crystal	space group	case	method	remark	net spin moment of the cell [μB]	largest spin moment on one atom [μB]
Nb2Mo2O11	R-3m	vanadium-on-molybdenum substitution, 1-in-4 replacement	optB88-vdW	-	0.992	0.154
ZrSnS3Se	P3m1	Sb_Sn (site 1 of 2), 1-in-6 replacement	mTASK	doubtful	0.125	0.024
BaIn2S2Se2	Cccm	neutral Ba_In, supercell of 28 atoms	PBEsol	doubtful	0.223	0.047
FeAlO4	I41md	neutral Fe-on-Al antisite, 36-atom cell	r2SCAN	not the ground state; doubtful: the moment doesn't fit the electron count, so bands are partly filled on this k-mesh	20.56	2.607
tungstia	P-421m	Bi_W, 25% Bi substitution	LDA	doubtful	0.233	0.035
ThCoSb	F-43m	neutral V_Th, supercell of 48 atoms	r2SCAN	-	4	1.290
alpha-phosphorus(V) nitride	C2/c	Sn_P (site 1 of 2), 1-in-12 replacement	rev-vdW-DF2	doubtful: the moment doesn't fit the electron count, so bands are partly filled on this k-mesh	0.874	0.156
Ga2Si2O7	C2/m	Pb_Ga, 1-in-8 replacement	r²SCAN+rVV10	-	1	0.210
K2FeC4O4	Fddd	Re_Fe, 1-in-4 replacement	PBEsol+U	-	0.976	0.145
SrH2O2	Pnma	Sc_Sr, 1-in-8 replacement	r2SCAN	-	1	0.036
c-boron nitride	-	Co_B, 12.5% Co substitution	r2SCAN	-	2	1.503
InAlSe3	-	As substituting for Se (next to 3 Al) in a sheet, 4.76% As	r2SCAN	doubtful: the moment doesn't fit the electron count, so bands are partly filled on this k-mesh	0.799	0.081